Crystal, Space group, System, Method, Remark, Lowest stable charge [e]
beta-Si3N4, P63/m, Hf on Si's site next to Hf on Si's site, HSE06 hybrid DFT, some electrons of Hf_Si–Hf_Si(-3) may be the host's own; shallow levels aren't counted, -3
wurtzite GaN, P63mc, C on Ga's site next to P on N's site, HSE06 hybrid DFT, C_Ga–P_N(+1) can rearrange into a lower defect; C_Ga–P_N can rearrange into a lower defect; shallow levels aren't counted, 1
beta-gallium oxide, -, complex formed by an Al-on-Ga substitution and the Ga vacancy, HSE06 hybrid DFT, Al_Ga–v_Ga can rearrange into a lower defect; shallow levels aren't counted, -3
h-BN, P63/mmc, vacancy of B next to a vacancy of N, HSE06 hybrid DFT, the host may rearrange around v_B–v_N(-2); shallow levels aren't counted, -2